First-principles data

r²SCAN predicts that FeAsSe (P21/c) has a F_vib including zero-point energy at 50 K of 42 meV per atom, a F_vib including zero-point energy at 100 K of 40 meV per atom, a F_vib including zero-point energy at 200 K of 29 meV per atom, a F_vib including zero-point energy at 298 K of 7 meV per atom, a F_vib including zero-point energy at 600 K of -101 meV per atom and a F_vib including zero-point energy at 1000 K of -303 meV per atom.
r²SCAN gives K2Ti(IO3)6 (R-3) a F_vib including zero-point energy at 50 K of 61 meV per atom, a F_vib including zero-point energy at 100 K of 59 meV per atom, a F_vib including zero-point energy at 200 K of 46 meV per atom, a F_vib including zero-point energy at 298 K of 24 meV per atom, a F_vib including zero-point energy at 600 K of -77 meV per atom and a F_vib including zero-point energy at 1000 K of -267 meV per atom.